First-principles data

Task: estimate the DFT-r2SCAN result for Sc3MnPt4 in P4/mmm.
Answer: bulk modulus 154 GPa

Task: estimate the DFT-PBEsol result for a neutral missing Ge atom (V(Ge)) in HfZrGe2 in R-3m (vs. pure elements, 52 atoms/cell).
Answer: defect formation energy 2.60 eV

Task: estimate the DFT-PBEsol result for Sr2TaNbO7 in Cm (-3% biaxial strain parallel to (001)) (remark: without LO-TO splitting).
Answer: top optical phonon 880 cm-1

Q: What does DFT-r2SCAN give for Hf2RhAu3 in P4mm?
A: The resistivity rise at 300 K is 0.34 % per K, the resistivity at 77 K is 10 μΩ cm, the resistivity of 8nm wire along best of three axes at 300 K is 49 μΩ cm, the current weighted mean free path at 300 K is 6.2 nm, the Drude lifetime at 300 K is 9.2 fs and the electronic thermal conductivity by Wiedemann Franz at 300 K is 16 W/(m K).

Task: estimate the PET-OMat-S (machine-learned potential) result for a neutral Rh vacancy (site 2 of 3) in Rh5Ni2 in I4/mmm (35-atom cell, Rh-rich).
Answer: defect formation energy 1.62 eV

Q: What does DFT-r2SCAN give for NaFe4N4 in P1?
A: The largest atomic moment is 3.17 μB and the magnetisation is 0.00 T.

Task: estimate the r2SCAN with spin–orbit coupling result for bismuth(III) telluride (Bi2Te3) in Fmm2 (remark: The undoped crystal's own electrons and holes change the coefficient by 10 μV/K or more up to 10¹⁹ per cm³ at 300 K, up to 10²⁰ at 600 K and up to 10²⁰ at 900 K, and the second set's often at heavier doping and lower temperature too. Those values, of which some even have their sign reversed, hang on the gap, and on giving electrons and holes the same relaxation time. r2SCAN usually makes a gap too narrow. HSE06 gives these bands a gap of 0.17 eV).
Answer: undoped conductivity over relaxation time (a, 300 K) 0.29 ×10¹⁸ per Ω m s, undoped conductivity over relaxation time (a, 600 K) 2.7 ×10¹⁸ per Ω m s, undoped conductivity over relaxation time (a, 900 K) 6.7 ×10¹⁸ per Ω m s, undoped conductivity over relaxation time (b, 300 K) 0.042 ×10¹⁸ per Ω m s, undoped conductivity over relaxation time (b, 600 K) 0.50 ×10¹⁸ per Ω m s and undoped conductivity over relaxation time (b, 900 K) 1.5 ×10¹⁸ per Ω m s

Q: What does DFT-r2SCAN give for Hf2ZrSb in Cmcm?
A: The volume is 22.5 Å³/atom.

Task: estimate the DFT-r2SCAN result for LaSc2NiIr2Sn3 in Amm2.
Answer: quadrupole coupling size (Sc) 17.0 MHz, highest NQR line (Sc) 3.65 MHz, field gradient Vzz (Ni) 4.39 ×10²¹ V/m², field gradient's asymmetry (Ni) 0.12, quadrupole coupling size (Ni) 17.2 MHz and highest NQR line (Ni) 8.61 MHz

Task: estimate the DFT-HSE06 result for TlGa3Al2As6 in P3m1.
Answer: theoretical smallest direct gap 0.611 eV and hole mass (harmonic mean over directions) 0.181 m_e

Task: estimate the DFT-r2SCAN result for Ca2Ni3P4 in P-4m2.
Answer: absorption of a small sphere in water (400 to 700 nm) 17 μm²/μm³ and absorption of a small sphere in water (700 to 1350 nm) 12 μm²/μm³

Q: What does DFT-r2SCAN give for NiRh3Cd2 in R-3m?
A: The theoretical band gap is 0.00 eV.

Task: estimate the B3LYP result for tetragonal triuranium silicide.
Answer: net moment 0.40 μB/atom

Task: estimate the M06-SX result for Ga5Al3Sb8 in Amm2.
Answer: theoretical band gap 1.25 eV

Q: What does DFT-r2SCAN give for La2FeCoGe4 in Amm2?
A: The volume is 19.8 Å³/atom.

Task: estimate the DFT-r2SCAN result for Ta4Co5 in I4/mmm.
Answer: magnetisation 0.40 T and spin polarisation at Fermi level 25 %